When Cu2Mg5NiO8 (P4/mmm) is calculated with r2SCAN+U, the unit-cell volume (Z = 1) is 148.3 Å³.
We ran AM05 on YZrAl4 (F-43m) and found that its unit-cell volume is 444.7 Å³, its number of atoms in the cell is 24 and its volume per atom is 18.53 Å³.